Computed values

[r2SCAN] CoMnZrSi2 in #119: formation energy = -0.6 eV/atom
[r2SCAN] Ge0.891Si0.109 in #227, random substitutional alloy: formation energy = 0.0 eV/atom
[PBEsol] MnPbNa2P2O8 in #164: formation energy = -2.1 eV/atom
[PET-OMat-S (machine-learned potential)] RuTaSc in #47: formation energy = -0.3 eV/atom